First-principles data

| Compound | Symmetry | Functional | Density of states effective mass for electrons [m_0] | Effective density of states at the conduction band edge at room temperature [per cm³] | Spacing of the two lowest conduction bands in the spin channel of the CBM [eV] | Effective mass of holes [m_0] | Valence-band density-of-states effective mass [m_0] | N$_{v}$ at room temperature [per cm³] |
|---|---|---|---|---|---|---|---|---|
| Rb3Tl3AgCl8 | C2/m | r2SCAN+rVV10 | 10 | 8.5e+20 | 3.64 | 4.4 | 3.9 | 1.9e+20 |